{"compound": "SrYSi2", "space_group": "No. 38", "method": "r2SCAN", "cell volume V (Z = 2) [Å³]": 196.1}
{"compound": "K2CaI2Br2", "space_group": "No. 8", "method": "r2SCAN", "cell volume V (14 atoms) [Å³]": 529.1}
{"compound": "Mo2CGe", "space_group": "No. 187", "method": "LDA", "cell volume V (Z = 1) [Å³]": 50.23}
{"compound": "Ti5VSn3", "space_group": "P63/mcm", "method": "PBE", "cell volume V [Å³]": 326.2, "number of atoms in the cell": 18}
{"compound": "Al4SbN3", "space_group": "No. 4", "method": "MS1", "cell volume V [Å³]": 230.0, "number of atoms in the cell": 16}
{"compound": "Fe2O2(OH)2·H2O", "space_group": "No. 4", "method": "r2SCAN+U+rVV10", "cell volume V [Å³]": 173.6, "number of formula units Z": 2}
{"compound": "FeBeSi", "space_group": "No. 43", "method": "r2SCAN", "cell volume V [Å³]": 229.4, "number of formula units Z": 8, "volume per atom [Å³]": 9.560}
{"compound": "Sc2TeSe", "space_group": "No. 1", "method": "PBEsol", "cell volume V [Å³]": 354.3, "number of formula units Z": 4}
{"compound": "LiCoNi2", "space_group": "No. 225", "method": "r2SCAN", "cell volume V [Å³]": 172.8, "number of formula units Z": 4, "volume per atom [Å³]": 10.80}
{"compound": "GaCr4S8", "space_group": "F-43m", "method": "PBE", "cell volume V [Å³]": 935.0, "number of atoms in the cell": 52}
{"compound": "Zr8O2N", "space_group": "No. 164", "method": "r2SCAN", "cell volume V (11 atoms) [Å³]": 204.2}
{"compound": "alpha-SnS", "space_group": "Pnma", "method": "PBE", "cell volume V [Å³]": 205.3, "number of atoms in the cell": 8}
{"compound": "Pb2FeTaO6", "space_group": "P4/mmm", "method": "r2SCAN+U", "cell volume V (20 atoms) [Å³]": 260.6}
{"compound": "NaSr2Co8Be6Si2", "space_group": "No. 123", "method": "r2SCAN", "cell volume V [Å³]": 274.4, "number of atoms in the cell": 19, "volume per atom [Å³]": 14.44}
{"compound": "rutile GeO2", "method": "r2SCAN", "cell volume V (6 atoms) [Å³]": 56.08}
{"compound": "RuRh", "space_group": "Pmma", "method": "PBEsol", "cell volume V [Å³]": 53.63, "number of atoms in the cell": 4, "volume per atom [Å³]": 13.41}
{"compound": "HfNi4Ag", "space_group": "No. 216", "method": "r2SCAN", "cell volume V (Z = 4) [Å³]": 307.6}
{"compound": "CsBa4CuTa2Nb4O20", "space_group": "No. 6", "method": "r2SCAN", "cell volume V [Å³]": 497.3, "number of formula units Z": 1}
{"compound": "CaGe2", "space_group": "No. 164", "method": "PBEsol", "cell volume V (3 atoms) [Å³]": 68.30}
{"compound": "Fe5TiNbO12", "space_group": "No. 146", "method": "r2SCAN+rVV10", "cell volume V (hexagonal axes) [Å³]": 607.1, "number of formula units Z": 3}
{"compound": "C13H11NO3S", "space_group": "P-1", "method": "r2SCAN+rVV10", "cell volume V [Å³]": 557.4, "number of formula units Z": 2, "volume per atom [Å³]": 9.610}
{"compound": "AlB5N6", "space_group": "No. 5", "method": "HSE06", "cell volume V [Å³]": 156.1, "number of formula units Z": 2}
{"compound": "MgZr3Pt2AuAl2", "space_group": "No. 38", "method": "PBEsol", "cell volume V (18 atoms) [Å³]": 325.1, "volume per atom [Å³]": 18.06}
{"compound": "tetragonal BaO2", "space_group": "I4/mmm", "method": "PBEsol", "cell volume V (6 atoms) [Å³]": 98.73, "volume per atom [Å³]": 16.45}
{"compound": "Ni3RhPt2", "space_group": "No. 156", "method": "PBEsol", "cell volume V [Å³]": 77.01, "number of atoms in the cell": 6, "volume per atom [Å³]": 12.83}
{"compound": "InGa2Al2Sb5", "space_group": "Cm", "method": "PBE", "cell volume V (20 atoms) [Å³]": 626.0}
{"compound": "Li3PS4", "space_group": "I-42m", "method": "PBE", "cell volume V [Å³]": 317.0, "number of atoms in the cell": 16}
{"compound": "NbS3-I", "space_group": "P-1", "method": "r2SCAN+D3(BJ)", "cell volume V (Z = 4) [Å³]": 303.8}
{"compound": "Ni3Al", "space_group": "No. 225", "method": "rev-vdW-DF2", "cell volume V [Å³]": 179.0, "number of formula units Z": 4}
{"compound": "RbMn2Zn2As3", "space_group": "No. 53", "method": "r2SCAN+rVV10", "cell volume V (Z = 2) [Å³]": 353.1}
{"compound": "YLuNb2O8", "space_group": "No. 8", "method": "MACE-MPA-0 (machine-learned potential)", "cell volume V [Å³]": 373.9, "number of formula units Z": 2}
{"compound": "AuAgCl6", "space_group": "P312", "method": "PET-MAD-S 1.6 (machine-learned potential)", "cell volume V (8 atoms) [Å³]": 189.8}